Simulation summary

According to r²SCAN, PrNiZn (space group P6̄2m, no. 189) has an average Bader volume per Pr atom of 20.9 Å^3, an average Bader volume per Ni atom of 18.9 Å^3 and an average Bader volume per Zn atom of 18.0 Å^3.